First-principles data

At the PBEsol+DMFT level, MnFe₆Pt (space group #25) shows a largest long-lived d-shell local moment in the paramagnetic state of 3.331 μB and a maximum instantaneous local moment of a d shell of 3.546 μB.

At the PBEsol+DMFT level, CaCoNiSi₂ (space group #119) (same cell size and shape as CaCoNiGe₂) shows a largest long-lived d-shell local moment in the paramagnetic state of 0.312 μB, a maximum instantaneous local moment of a d shell of 1.398 μB and a m*/m_band of 1.379.

At the PBEsol+DMFT level, MgRh2In (space group Fm-3m) shows a largest long-lived d-shell local moment in the paramagnetic state of 0.039 μB, a maximum instantaneous local moment of a d shell of 1.087 μB and a m*/m_band of 1.140.

According to PBEsol+DMFT, MgPd4O8 (space group R-3m) (+2.4% shear strain between [11-20] and [1-100]) has a largest long-lived d-shell local moment in the paramagnetic state of 1.635 μB and a maximum instantaneous local moment of a d shell of 1.737 μB.

At the PBEsol+DMFT level, L21 MnPd₂In (at a pressure of 10 GPa) shows a largest long-lived d-shell local moment in the paramagnetic state of 3.931 μB and a maximum instantaneous local moment of a d shell of 4.018 μB.

At the PBEsol+DMFT level, a (001)-oriented film of Ru₂Co₃ (film thickness ~13 Å, {110}-oriented with respect to the parent cubic axes, Cu in place of the outermost Ru) shows a largest long-lived d-shell local moment in the paramagnetic state of 1.111 μB, a maximum instantaneous local moment of a d shell of 1.710 μB and a m*/m_band of 2.422.

At the PBEsol+DMFT level, MnPtFe₄ (space group #65) shows a largest long-lived d-shell local moment in the paramagnetic state of 3.618 μB and a maximum instantaneous local moment of a d shell of 3.766 μB.

At the PBEsol+DMFT level, D023 MnPd₃ (space group #139) ((001) in-plane biaxial strain of -4.5%) shows a largest long-lived d-shell local moment in the paramagnetic state of 4.039 μB and a maximum instantaneous local moment of a d shell of 4.122 μB.

At the PBEsol+DMFT level, CTi2 (space group P-3m1) shows a largest long-lived d-shell local moment in the paramagnetic state of 0.079 μB, a maximum instantaneous local moment of a d shell of 1.561 μB and a m*/m_band of 1.128.

At the PBEsol+DMFT level, CaNiAsN (space group #129) shows a largest long-lived d-shell local moment in the paramagnetic state of 0.033 μB and a maximum instantaneous local moment of a d shell of 0.796 μB.

According to PBEsol+DMFT, Ni₇Mg (space group #225) ((001) in-plane biaxial strain of -0.5%) has a largest long-lived d-shell local moment in the paramagnetic state of 0.261 μB, a maximum instantaneous local moment of a d shell of 1.028 μB and a m*/m_band of 2.124.

At the PBEsol+DMFT level, FePt2Ga (space group I4/mmm) shows a largest long-lived d-shell local moment in the paramagnetic state of 2.691 μB and a maximum instantaneous local moment of a d shell of 2.847 μB.

At the PBEsol+DMFT level, a (010)-oriented film of MnFe₆Al₅ (film thickness ~12 Å, {110}-oriented with respect to the parent cubic axes, Sn in place of the outermost Al) shows a largest long-lived d-shell local moment in the paramagnetic state of 2.481 μB and a maximum instantaneous local moment of a d shell of 2.917 μB.

According to PBEsol+DMFT, YTi2Al4 (space group I4/mmm) has a largest long-lived d-shell local moment in the paramagnetic state of 0.340 μB, a maximum instantaneous local moment of a d shell of 1.681 μB and a m*/m_band of 1.213.

At the PBEsol+DMFT level, NiPdO₂ (space group #98) shows a largest long-lived d-shell local moment in the paramagnetic state of 1.809 μB and a maximum instantaneous local moment of a d shell of 1.870 μB.

According to PBEsol+DMFT, Ti₂Rh₂Co₂ZnAl (space group #115) has a largest long-lived d-shell local moment in the paramagnetic state of 0.287 μB, a maximum instantaneous local moment of a d shell of 1.577 μB and a m*/m_band of 1.385.